Within r2SCAN meta-GGA, NaAuF<sub>6</sub> in R-3, rhombohedral is found to have a cell volume V (hexagonal axes, 24 atoms) of 342.2 Å³. Within vdW-DF-C09, ScSbSeTe<sub>2</sub> in R3m, rhombohedral is found to have a volume of the conventional unit cell (hexagonal axes, Z = 3) of 425.8 Å³. Within r2SCAN+U, MnV2TeO7 in P-1 is found to have a volume of the conventional unit cell of 288.9 Å³ and a number of atoms in the cell of 22. palladium monotelluride (PdTe) in Cmcm, orthorhombic was studied in optB88-vdW, where its unit-cell volume equals 183.9 Å³ and its number of atoms in the cell equals 8. Within DFT (PBEsol), Cu4Ga2O7 in P63/mmc is found to have a unit-cell volume (Z = 2) of 282.1 Å³. Within r2SCAN meta-GGA, WTiO<sub>4</sub> in Cmmm, orthorhombic is found to have a conventional cell volume (12 atoms) of 129.5 Å³. Within r2SCAN meta-GGA, MgHf<sub>3</sub>N<sub>4</sub> in Pm-3m, cubic is found to have a unit cell volume of 90.08 Å³, a number of formula units Z of 1 and a volume per atom of 11.26 Å³. Within r2SCAN+D3(BJ), Ca<sub>3</sub>SrTaNbO<sub>9</sub> in P3m1, trigonal is found to have a unit cell volume (15 atoms) of 223.1 Å³. FeIr<sub>2</sub> in Immm, orthorhombic was studied in r2SCAN meta-GGA, where its volume of the unit cell equals 81.36 Å³, its number of atoms in the cell equals 6 and its volume per atom equals 13.56 Å³. KAg<sub>3</sub>ZrSe<sub>2</sub>S<sub>2</sub> in Cmm2, orthorhombic was studied in MS-PBEl, where its unit cell volume equals 519.7 Å³ and its number of atoms in the cell equals 18. Within MACE-MPA-0 (machine-learned potential), Y2MnRu2 in Immm is found to have a cell volume (10 atoms) of 202.2 Å³. Hf<sub>3</sub>N<sub>2</sub>O<sub>3</sub> in Cmcm, orthorhombic was studied in DFT (PBEsol), where its unit-cell volume (Z = 4) equals 442.1 Å³.